compound & space group & case & functional & result \\
\hline
Cs2CuNbSe4 & Fddd, No. 70 & - & MS2 & calculated VBM–CBM gap 1.89 eV \\
YTl2InCl6 & R3, No. 146 & - & GGA-PBEsol & Debye temperature derived from elastic moduli 100.3 K \\
D022 TaPd3 & - & +0.5% biaxial strain in the (110) plane & r²SCAN & strain along the (110) plane normal -0.383 % \\
VOF2 & Cc, No. 9 & - & r²SCAN+U & max. atomic-sphere spin moment ms 0.74 Bohr magnetons; energy by which the best altermagnetic configuration is favored over the best non-altermagnetic one -0.2 meV per magnetic atom \\